Q: What does a learned potential, harmonic, on a structure that the potential relaxed and DFT didn't give for Na3VSeS3 (Cc)?
A: The wavenumber of the lowest-lying q = 0 optical phonon computed with an ML potential (negative for an unstable mode) is 29 cm-1, the ML-potential frequency of the top Gamma-point phonon excluding the LO shift is 513 cm-1, the phonon ω_min over cell-doubling q (ML potential, < 0 if imaginary) is 30 cm-1, the upper limit of the phonon spectrum predicted by an ML potential is 513 cm-1, the MLIP ratio of the top to the bottom of the first phonon gap (1 if gapless) is 1.45 and the vibrational contribution to the entropy at T = 298 K (ML potential) is 273.6 J/(mol K).